Simulation summary

formula & space group & functional & DOS(EF) [per eV per atom] \\
\hline
BaSr2Ca4 & #156 & r²SCAN & 0.64 \\
LiPbRu2O8 & C2/m & r²SCAN & 0.21 \\
Sc2Ti2Sn2O & #139 & r²SCAN & 0.55 \\
BaAgO2 & #123 & r²SCAN & 0.15 \\